With GFN1-xTB (tight binding), we obtain for GaAl3As2PSb [Pm, #6] a volume of the conventional unit cell of 183.4 Å³, a number of formula units Z of 1 and a volume per atom of 22.93 Å³. Calculations on Ca6Ag2Ga [Fmmm, #69] with DFT (r2SCAN) yield a volume of the unit cell (36 atoms) of 1103 Å³. Calculations on ordered Hf0.25Ti0.75N [P4/mmm, #123] with PET-MAD-S 1.6 (machine-learned potential) yield a unit cell volume of 81.44 Å³ and a number of atoms in the cell of 8. With BLYP, we obtain for isoferroplatinum (FePt3) a unit cell volume (Z = 1) of 63.04 Å³. Calculations on Hg(NH2)F [Pmma, #51] with HSE06+D3 yield a unit cell volume of 110.1 Å³, a number of atoms in the cell of 10 and a volume per atom of 11.01 Å³. With DFT (r2SCAN), we obtain for CuAsO4 [I4_1md, #109] a volume of the conventional unit cell of 225.6 Å³ and a number of formula units Z of 4. With hybrid DFT (HSE06), we obtain for AgCuCoSn [Pmmm] a unit cell volume (Z = 1) of 59.58 Å³ and a volume per atom of 14.90 Å³. With vdW-DF-cx, we obtain for Au3Ag3In2Sn [P3m1, #156] a conventional cell volume (9 atoms) of 202.5 Å³ and a volume per atom of 22.50 Å³.